Computed values

With r2SCAN with HSE06 band edges, we obtain for Ca substituting for Hf in polar orthorhombic HfO2 in Pca21, no. 29 (remark: further charges may be stable) a PL FWHM (300 K, electron capture, initial charge -1) of 0.66 eV. Calculations on BaCuSF(102) surface in P4/nmm, no. 129 with r2SCAN yield an E_vac − E_VBM of 3.06 eV. With HSE06, we obtain for Si substituting for Ga in Ga2O3 glass (site-averaged) (remark: this method missed its lab check; a learned potential made the glass; only 2 of 6 sites gave a value) an E_vert(-1→0) referenced to the valence band maximum of 1.44 eV and a vertical CTL (-1 → 0) depth from the CBM of 2.33 eV. With r2SCAN, we obtain for Ca3RhC4 in C2/m, no. 12 a V_zz(Rh) of -19.1 ×10²¹ V/m² and a η_Q(Rh) of 0.28. Calculations on Pb substituting for Al in LaAlO3 glass (site-averaged) with HSE06 (remark: this method failed its lab check; a learned potential made the glass) yield a (+/0) thermodynamic transition level above the valence band edge of 2.29 eV, a (+/0) thermodynamic transition level below the conduction band edge of 2.98 eV, a (0/-) thermodynamic transition level above the valence band edge of 1.91 eV, a (0/-) thermodynamic transition level below the conduction band edge of 3.36 eV, a (+/-) thermodynamic transition level above the valence band edge of 2.10 eV and a (+/-) thermodynamic transition level below the conduction band edge of 3.17 eV. With r2SCAN with HSE06 band edges, we obtain for Li on Sr's site in Sr2ZnO3 in Pnma (site 4c at 0.22 0.25 0.95, in the growth that favours it most) (remark: further charges may be stable) a formation energy with the Fermi level at midgap of 0.41 eV. With r2SCAN, we obtain for AgCuAs2O6 in C2/c an As 4p orbital occupancy per atom of 1.2, a band center ε_4p − E_VBM of occupied As states of -7.31 eV, an O 2p orbital occupancy per atom of 4.8 and a band center ε_2p − E_VBM of occupied O states of -5.19 eV. Calculations on AgTiTeO6 in C2/c (at 300 K) with r2SCAN yield a κ_ph of 6.6 W/m·K, a κ_L (isotopically pure) of 6.6 W/m·K, a lattice thermal conductivity including grain-boundary scattering (100 nm grains) of 4.4 W/m·K, a lattice component of thermal diffusivity of 2.6 mm²/s, a volumetric heat capacity at constant volume of 2.49 MJ/(m³ K) and a heat-capacity-weighted phonon–phonon linewidth in per cent of frequency of 1.6. With derived from the RPA on the spins' coupling (on r2SCAN+U's orbitals), we obtain for Li2Fe2Si3O10 in P1, no. 1 a ΔE_RPA = E(FM) − E(lowest antiparallel order) of 13 meV per magnetic atom. Calculations on wolframite-type NiMoO4 (-3% biaxial strain parallel to (001), zero out-of-plane strain) with PBEsol+U (remark: not the ground state) yield a total magnetic moment per atom of 0.33 Bohr magnetons per atom. Calculations on In6NP4As in P3m1, no. 156 (at 2 GPa) with r2SCAN (remark: without LO-TO splitting) yield a maximum zone-center phonon frequency (no LO-TO splitting) of 514 1/cm. With r2SCAN+rVV10 with HSE06 band edges, we obtain for Sb on Se's site in Rb2Se2 in P-62m (site 4h at 1/3 2/3 0.2, in the growth that favours it most) a formation energy with the Fermi level at midgap of 2.62 eV. With r2SCAN+rVV10, we obtain for Rb2PtI2Cl4 in I4/mmm, no. 139 an E_form of -1.32 eV/atom. Calculations on a Sb antisite on the Al site in Al2BiSb in I-42d, no. 122 (at the defect's most favorable μ limit) with r2SCAN+rVV10 with HSE06 band edges yield a formation energy with the Fermi level at midgap of 2.01 eV. Calculations on AgBS2 in I-42d with r2SCAN yield a maximum Pockels coefficient r_max of 2.36 pm/V, a maximum electro-optic figure of merit n³r of 43.4 pm/V and a maximum n³r/ε with ε along the applied field of 4.58 pm/V. With r2SCAN, we obtain for VRhIr4 in Cmmm, no. 65 (remark: metallic, and in good metals electrons carry most of the heat) a Pugh's ratio B/G of 1.61, a P-wave velocity V_P of 5.81 km/s, a sound velocity v_T (shear mode) of 3.39 km/s, a mean sound speed of 3.76 km/s, a Debye characteristic temperature of 466 K and a κ_min of 1.2 W/m·K.